Calculated properties

crystal & space group & system & theory & remark & result \\
\hline
Cr₂VTe₄ & Cm & - & HSE & - & theoretical band gap 0.00 eV \\
GaMoF₆ & R-3 & - & r2SCAN+U & the magnetic order is undecided & maximum local magnetic moment 1.78 Bohr magnetons; spontaneous magnetization 0.34 T; energy change from FM to the most stable non-FM ordering 0.0 meV per magnetic atom \\
Al2TeS2 & I41md & holes & r2SCAN + SOC & - & Seebeck coefficient S at T = 600 K and doping concentration 1e+18 cm⁻³ 766 μV/K; Seebeck coefficient S at T = 600 K and doping concentration 1e+19 cm⁻³ 568 μV/K; Seebeck coefficient S at T = 600 K and doping concentration 1e+20 cm⁻³ 369 μV/K; Seebeck coefficient S at T = 600 K and doping concentration 1e+21 cm⁻³ 172 μV/K \\
epsilon-FeSi & P213 & - & RPBE & - & atomic volume 11.2 Å³ per atom \\
TaRh₂ & Cmmm & +1.6% biaxial strain in the (001) plane & GGA-PBEsol & - & lowest zone-center optical phonon frequency (negative if imaginary) 90.57 cm-1 \\
BaAgNiF₆ & C2 & - & r2SCAN+U & has imaginary modes & largest imaginary phonon frequency -41 cm-1; maximum phonon wavenumber 475 cm-1; maximum ωLO(Γ) 475 cm-1 \\
NaErO₂ & C2/c & Oᵢ & r2SCAN with HSE06 band edges & - & photoluminescence linewidth at 300 K for recombination of a valence-band hole with the defect in charge state -1 0.90 eV \\
ScFeC₂ & P4/nmm & - & r²SCAN & - & unscreened free-electron (Drude) plasma energy 2.97 eV; minimum unscreened plasma energy over polarizations 1.64 eV; opaque-surface solar absorptance α_sol 48 %; T_vis of a 10 nm film 26 %; average imaginary part of the interband relative permittivity (800–2500 nm) 27 \\
Ca₅P₃H & P6₃/mcm & (10-10) face, terminated by P over Ca & r²SCAN & - & depth of empty surface states below the conduction band minimum 0.35 eV; isotropic part of the surface stress tensor (positive for tension) -0.1 N/m \\
Sr₂PdAuIn₄ & Amm2 & - & r²SCAN & - & unscreened free-electron (Drude) plasma energy 4.26 eV; minimum unscreened plasma energy over polarizations 3.88 eV; lowest plasmon energy 10.91 eV; plasmonic FOM (−Re ε/Im ε) at 633 nm 0.00; opaque-surface solar absorptance α_sol 39 %; T_vis of a 10 nm film 24 % \\
ZrTa2Se6 & C2/m & - & r2SCAN+rVV10 & - & spectral extent of optical hyperbolicity 0.33 eV; average imaginary part of the interband relative permittivity (800–2500 nm) 9.1 \\
niobium(IV) sulfide (NbS₂) & R-3m & -1.2% biaxial strain in the (0001) plane & PBEsol+DMFT & - & largest paramagnetic-state d-shell local moment at long times 0.138 Bohr magnetons; largest instantaneous d-shell moment m_inst 1.675 Bohr magnetons; quasi-particle mass in units of the bare band mass 1.105 \\
Cu2O & - & H migration by the interstitial mechanism, cuprite, charge +1 & CCSD(T) embedded in RPA+ & this method missed its lab check & migration barrier in all three dimensions 0.20 eV \\
GaAl₃N₄ & Cm & N_Al, site 2a at 0.5 0 0.5 & r2SCAN with HSE06 band edges & further charges may be stable & trap level Et − Ev (2+/1+) 1.05 eV; trap depth Ec − Et (2+/1+) 3.84 eV; trap level Et − Ev (1+/0) 2.27 eV; trap depth Ec − Et (1+/0) 2.62 eV; trap level Et − Ev (0/1−) 2.69 eV; trap depth Ec − Et (0/1−) 2.20 eV \\
Pr₃SnTe₂ & C2/c & - & r2SCAN+rVV10 & - & density 6.69 g/cm3; E_compound − E_competing phases -24 meV/atom; density of states at the Fermi level 0.34 per eV per atom \\
LiNb2O5 & P-1 & no spin & HSE & - & formation enthalpy -2.59 eV/atom \\